At the PET-MAD, harmonic, at constant volume, on a structure that the potential relaxed and DFT didn't level, TaRh3Ge3 [Pnma] shows a harmonic vibrational heat capacity at T = 298 K using a machine-learning force field (MLFF) of 165.2 J/(mol K).
At the r2SCAN meta-GGA level, cubic In₄As₃Bi [P4̄3m, cubic] shows a lowest zone-center optical phonon frequency (negative if imaginary) of 40.90 cm^-1, a mean linear thermal expansivity at 300 K of 5.721 ppm/K, a Grüneisen constant γ at 300 K of 0.673, a molar heat capacity at constant pressure and 300 K of 192.48 J/(mol K) and a 298.15 K entropy of 331.84 J/(mol K).
According to r2SCAN meta-GGA, tetragonal NbNi₁₂Al₃ [P4/mmm, tetragonal] has a ΔE_hull of 1 meV atom⁻¹, a cohesion energy of 4.96 eV per atom, a DOS(EF) of 0.48 per eV per atom, a bare Sommerfeld coefficient of 18.2 mJ/(mol K²) and a crystallographic density Dx of 8.12 g/cc.
At the r2SCAN, harmonic, at constant volume level, B2 PdBe [Pm-3m] shows a CV(298 K) from r2SCAN harmonic phonons of 42.6 J/(mol K).
At the r2SCAN meta-GGA level, tetragonal YTa₂Ru₃ [P4/mmm, tetragonal] shows a ΔE_hull of 0.0 meV atom⁻¹, a cohesion energy of 6.94 eV per atom, a DOS(EF) of 0.30 per eV per atom, a bare Sommerfeld coefficient of 4.20 mJ/(mol K²), a crystallographic density Dx of 12.1 g/cc and a formation enthalpy with spin-orbit coupling of -0.462 eV per atom.
According to r2SCAN meta-GGA, cubic LaYRhPd [F4̄3m, cubic] has a ΔE_hull of 94 meV atom⁻¹, a cohesion energy of 5.17 eV per atom, a DOS(EF) of 0.51 per eV per atom, a bare Sommerfeld coefficient of 4.84 mJ/(mol K²) and a crystallographic density Dx of 8.15 g/cc.
At the r2SCAN+rVV10 level, monoclinic La₆Ge₂Te₃Se [C2/m, monoclinic] shows a ΔE_hull of 9 meV atom⁻¹, a cohesion energy of 5.36 eV per atom, a DOS(EF) of 0.37 per eV per atom, a bare Sommerfeld coefficient of 10.4 mJ/(mol K²), a crystallographic density Dx of 6.24 g/cc and a formation enthalpy with spin-orbit coupling of -1.714 eV per atom.
At the PBEsol+DMFT level, tetragonal WNb₂Si₂ [P4/mbm, tetragonal] shows a γ of 7.265 mJ/(mol K²).
According to r2SCAN meta-GGA, Ba2AuGa5 [Cmcm] has a ΔE_hull of 44 meV atom⁻¹, a cohesion energy of 3.26 eV per atom, a DOS(EF) of 0.41 per eV per atom, a bare Sommerfeld coefficient of 7.84 mJ/(mol K²), a crystallographic density Dx of 6.71 g/cc and a formation enthalpy with spin-orbit coupling of -0.554 eV per atom.
At the r2SCAN+rVV10 level, Ge2IrTe2Se2 [C2/m] shows a ΔE_hull of 99 meV atom⁻¹, a cohesion energy of 3.97 eV per atom, a DOS(EF) of 0.34 per eV per atom, a bare Sommerfeld coefficient of 5.60 mJ/(mol K²), a crystallographic density Dx of 7.36 g/cc and a formation enthalpy with spin-orbit coupling of -0.235 eV per atom.
At the PBEsol+DMFT level, the cubic TaFe(110) surface [Pm3̄m, cubic] (10.7 Å thin film) shows a γ of 7.786 mJ/(mol K²).
At the PBEsol+DMFT level, Hf2Pd [I4/mmm] shows a γ of 4.590 mJ/(mol K²).
At the r2SCAN meta-GGA level, cubic HfFeRuSn [F4̄3m, cubic] shows a phonon entropy at 50 K of 8.0 J/(mol K), a phonon entropy at 100 K of 36.8 J/(mol K), a phonon entropy at 200 K of 89.2 J/(mol K), a phonon entropy at 298 K of 125.6 J/(mol K), a phonon entropy at 600 K of 193.2 J/(mol K) and a phonon entropy at 1000 K of 243.6 J/(mol K).
At the r2SCAN meta-GGA level, monoclinic La₂Mg₃Pd₂Al [Cm, monoclinic] shows a ΔE_hull of 3 meV atom⁻¹, a cohesion energy of 3.70 eV per atom, a DOS(EF) of 0.47 per eV per atom, a bare Sommerfeld coefficient of 8.80 mJ/(mol K²) and a crystallographic density Dx of 5.35 g/cc.
According to a learned potential, harmonic, at constant volume, without any electrons' part, on a structure that the potential relaxed and DFT didn't, tetragonal Cu₂InGaS₄ [I4̄, tetragonal] has a harmonic vibrational heat capacity at T = 298 K using a machine-learning force field (MLFF) of 180.0 J/(mol K).
At the r2SCAN meta-GGA level, Ta3Pt2N [P4132] shows a ΔE_hull of 37 meV atom⁻¹, a cohesion energy of 7.56 eV per atom, a DOS(EF) of 0.55 per eV per atom, a bare Sommerfeld coefficient of 7.68 mJ/(mol K²), a crystallographic density Dx of 18.26 g/cc and a formation enthalpy with spin-orbit coupling of -0.891 eV per atom.
At the r2SCAN meta-GGA level, tetragonal Pd₁₂P₅ [I4/m, tetragonal] shows a ΔE_hull of 65 meV atom⁻¹, a cohesion energy of 4.33 eV per atom, a DOS(EF) of 0.45 per eV per atom, a bare Sommerfeld coefficient of 18.0 mJ/(mol K²) and a crystallographic density Dx of 9.56 g/cc.
At the PBEsol+DMFT level, tetragonal TiMnSe₈ [P422, tetragonal] shows a γ of 12.44 mJ/(mol K²).
At the PET-MAD, harmonic, at constant volume, on a structure that the potential relaxed and DFT didn't level, Bi2Ge2S5 [Pnma] shows a harmonic vibrational heat capacity at T = 298 K using a machine-learning force field (MLFF) of 211.5 J/(mol K).
At the r2SCAN meta-GGA level, rhombohedral Nb₃Mo₃SnGe [R3, rhombohedral] shows a ΔE_hull of 20 meV atom⁻¹, a cohesion energy of 5.64 eV per atom, a DOS(EF) of 0.38 per eV per atom, a bare Sommerfeld coefficient of 7.12 mJ/(mol K²), a crystallographic density Dx of 9.41 g/cc and a formation enthalpy with spin-orbit coupling of -0.228 eV per atom.
According to r2SCAN meta-GGA, monoclinic ZnAu₂F₈ [P2₁/c, monoclinic] has a CV at 50 K of 65 J/(mol K), a CV at 100 K of 128 J/(mol K), a CV at 200 K of 197 J/(mol K), a CV at 298 K of 229 J/(mol K), a CV at 600 K of 261 J/(mol K) and a CV at 1000 K of 270 J/(mol K).
At the r2SCAN meta-GGA level, ZrRhPdAl [I-4m2] shows a ΔE_hull of 58 meV atom⁻¹, a cohesion energy of 5.60 eV per atom, a DOS(EF) of 0.23 per eV per atom, a bare Sommerfeld coefficient of 2.20 mJ/(mol K²) and a crystallographic density Dx of 8.51 g/cc.
According to r2SCAN meta-GGA, trigonal CaLaPd₂Zn₂ [P3̄m1, trigonal] has a ΔE_hull of 38 meV atom⁻¹, a cohesion energy of 3.50 eV per atom, a DOS(EF) of 0.74 per eV per atom, a bare Sommerfeld coefficient of 10.50 mJ/(mol K²) and a crystallographic density Dx of 6.62 g/cc.
At the r2SCAN+rVV10, harmonic level, tetragonal Al₂BiSb [P4̄m2, tetragonal] shows an upper bound over lower bound of the lowest forbidden phonon frequency range (DFT-r2SCAN, 1 if there is none) of 1.96, a vibrational zero-point energy at the r²SCAN level of 34.5 meV atom⁻¹ and a vibrational entropy S_vib at 298 K (r2SCAN) of 140.4 J/(mol K).